Computed values

Crystal & Space group & Functional & Result \\
\hline
Ti₄PbSiC₂ & P6̄m2 & r²SCAN & cell volume V 113.6 Å³; number of formula units Z 1 \\
Hf3Zr & Pm-3m & r²SCAN & cell volume V 90.80 Å³; number of formula units Z 1 \\
Nb₃V₅ & Cmmm & r²SCAN & cell volume V 242.4 Å³; number of formula units Z 2 \\
CaRh₂Ga₂ & P4/mbm & r²SCAN & cell volume V 160.6 Å³; number of atoms in the cell 10 \\
PtAuAg₂ & P4mm & MS0 & cell volume V 64.73 Å³; number of atoms in the cell 4; volume per atom 16.18 Å³ \\
Ba₃Al₂ & P3̄m1 & WC & cell volume V 196.6 Å³; number of formula units Z 1 \\
HfZr₂O₆ & P3̄m1 & rSCAN & cell volume V (9 atoms) 97.41 Å³ \\
TiCu₃Au₂ & C2/m & r²SCAN & cell volume V (156 atoms) 2220 Å³ \\
W₂CSi & Pmn2₁ & GGA-PBEsol & cell volume V 102.1 Å³; number of atoms in the cell 8 \\
Y₂CI₂ & R3̄m & DFT-LDA & cell volume V (hexagonal axes, Z = 3) 382.1 Å³; volume per atom 25.47 Å³ \\
MgPdTe & F4̄3m & r2SCAN+rVV10 & cell volume V 254.3 Å³; number of formula units Z 4 \\
TlCu₂Se₂ & I4/mmm & r²SCAN & cell volume V 212.8 Å³; number of atoms in the cell 10 \\
Au₂ZnGeS₄ & Pmn2₁ & GGA-PBEsol & cell volume V 330.4 Å³; number of atoms in the cell 16; volume per atom 20.65 Å³ \\
Ag₆GeSO₈ & I4₁/amd & SevenNet-l3i5 (machine-learned potential) & cell volume V (64 atoms) 937.6 Å³; volume per atom 14.65 Å³ \\
B2 RuAl & Pm-3m & r²SCAN & cell volume V 26.54 Å³; number of formula units Z 1 \\
SnSiO₃ & P2/c & r2SCAN+rVV10 & cell volume V (10 atoms) 131.2 Å³ \\
Li₄Mg₃Hg & Im3̄m & r²SCAN & cell volume V 303.7 Å³; number of formula units Z 2 \\
B₃AlP₄ & Amm2 & GGA-PBEsol & cell volume V 219.7 Å³; number of atoms in the cell 16 \\
Cs₂CuCl₄ & Pnma & HSE & cell volume V 971.0 Å³; number of atoms in the cell 28; volume per atom 34.68 Å³ \\
La₄BiSe₃ & Pmmm & r²SCAN & cell volume V (Z = 1) 245.2 Å³; volume per atom 30.65 Å³ \\
La2SbO5 & P-1 & r2SCAN+rVV10 & cell volume V 997.1 Å³; number of formula units Z 8 \\
cotunnite-type PbBr2 & Pnma & r2SCAN0 & cell volume V 377.4 Å³; number of atoms in the cell 12 \\
La₂In & P6₃/mmc & GGA-PBEsol & cell volume V (6 atoms) 185.7 Å³ \\
BaPt₃Si & P4/nmm & HSE & cell volume V (10 atoms) 196.7 Å³; volume per atom 19.67 Å³ \\
Sr2Ca6Ni & Fm-3m & r²SCAN & cell volume V (Z = 4) 1480 Å³; volume per atom 41.12 Å³ \\
Er3Co13Al2 & R-3m & GGA-PBE & cell volume V (hexagonal axes) 737.6 Å³; number of atoms in the cell 54 \\
La4ReBr5 & C2/m & r2SCAN+rVV10 & cell volume V (Z = 2) 684.4 Å³ \\
LiCuV₂O₄ & Imma & PBE+U & cell volume V (Z = 4) 314.2 Å³ \\
Hf₂SSeTe₂ & Pmm2 & BEEF-vdW & cell volume V (12 atoms) 354.9 Å³ \\
rhombohedral RbGeI₃ & - & r2SCAN+rVV10 & cell volume V (hexagonal axes, Z = 3) 618.8 Å³ \\
Y₃Pd₂Al₉ & Immm & r²SCAN & cell volume V (Z = 2) 521.4 Å³ \\
Hf₂SnS₃Te₃ & P3m1 & r2SCAN+rVV10 & cell volume V 240.9 Å³; number of atoms in the cell 9 \\